Calculated properties

crystal & symmetry & method & result \\
\hline
La2YScO6 & #146 & r2SCAN & cell volume (hexagonal axes, Z = 3) 455.2 Å³ \\
Ga8AsP3Sb4 & C2 & PBEsol & volume of the unit cell (32 atoms) 777.2 Å³ \\
La3ScO6 & #156 & PBEsol & volume of the unit cell (10 atoms) 147.3 Å³ \\
ZrRhGa & #187 & r²SCAN+SOC & cell volume V 50.52 Å³; number of atoms in the cell 3 \\
K4ICl3 & Pm-3m & LAK & unit cell volume 274.6 Å³; number of formula units Z 1; volume per atom 34.32 Å³ \\
Mg2PCl & #187 & PBEsol & unit cell volume 89.73 Å³; number of atoms in the cell 4 \\
Y5MgRu4 & #123 & r2SCAN & unit cell volume 213.6 Å³; number of formula units Z 1 \\
CuVO3 & #2 & r²SCAN+U & cell volume V (Z = 4) 261.0 Å³ \\
12R-Cs2NaAlF6 & - & r2SCAN & unit cell volume (hexagonal axes) 980.4 Å³; number of formula units Z 6; volume per atom 16.34 Å³ \\
Ag5AuIn2 & C222 & PET-OMat-S (machine-learned potential) & unit cell volume (Z = 2) 304.2 Å³ \\
CaNiO3 & #194 & r2SCAN & unit cell volume (Z = 2) 109.0 Å³; volume per atom 10.90 Å³ \\
Sb16S3 & R-3m & r²SCAN+rVV10 & unit cell volume (hexagonal axes, 57 atoms) 1648 Å³ \\
Cs2BiCu3F11 & #8 & r²SCAN+U & unit-cell volume (34 atoms) 584.1 Å³; volume per atom 17.18 Å³ \\
VMn2GaO6 & R3 & CHGNet 0.3.0 (machine-learned potential) & unit-cell volume (hexagonal axes) 322.5 Å³; number of atoms in the cell 30; volume per atom 10.75 Å³ \\
zinc blende gallium(III) antimonide & - & vdW-DF3-opt2 & unit cell volume (Z = 4) 232.6 Å³; volume per atom 29.07 Å³ \\
BaBiBS4 & C2/m & PBEsol & unit-cell volume 661.0 Å³; number of formula units Z 4 \\